{"formula": "Co1 Ge1 Zr1", "sg": "P4/nmm", "xc": "PBEsol+DMFT", "electronic specific-heat coefficient γ [mJ/(mol K²)]": 8.901}
{"formula": "Ir1 Pd1 Se4", "sg": "P2/m", "xc": "r2SCAN+rVV10", "distance to the convex hull [meV atom⁻¹]": 15, "cohesive energy [eV per atom]": 4.16, "DOS at E_F [per eV per atom]": 0.28, "bare Sommerfeld coefficient [mJ/(mol K²)]": 4.02, "theoretical density [g/cm^3]": 8.56, "DFT+SOC formation energy [eV per atom]": -0.355}